Calculated properties

With optB88-vdW, we obtain for bismuth scandium oxide (Pnma) a theoretical minimum vertical band gap of 2.955 eV.

With DFT (r2SCAN), we obtain for Rb₃CrN₃ (C2/m) a theoretical bandgap of 0.94 eV.

Calculations on yttrium(III) bromide (P6₃/mmc) with hybrid DFT (HSE06) yield a theoretical min. direct gap of 3.82 eV.

With DFT (r2SCAN), we obtain for ZnGa₂GeO₆ (R3) a crystallographic density Dx of 6.42 g/cm3, a decomposition energy ΔEd (compound minus competing phases) of 59 meV per atom and an energy of cohesion of 4.70 eV atom⁻¹.

Calculations on CaGaAlAs2 (R3m) with r2SCAN+rVV10 yield a formation energy of -0.81 eV atom⁻¹.

Calculations on Hf₂TiMoSi₂ (P2₁/m) ((010) in-plane biaxial strain of +2.4%) with WC yield a total magnetic moment per atom of 0.00 Bohr magnetons per atom.

With DFT (PBEsol), we obtain for dizinc stannate (Pbam) a crystallographic density Dx of 6.406 g/cm3, an average nearest-neighbour interatomic distance of 1.955 Å, an a of 5.187 Å, a length of lattice vector b of 9.576 Å, a lattice parameter c of 3.272 Å and an avg. NN distance at the Zn site (6 neighbors) of 2.308 Å. Experimentally, Zn2SnO4 (spinel, Fd-3m) has a density of 6.393 g/cm³ (X-ray density).

With r2SCAN+rVV10, we obtain for Sc₂InN₃ (I4/mmm) a volume per atom of 11.8 A^3/atom.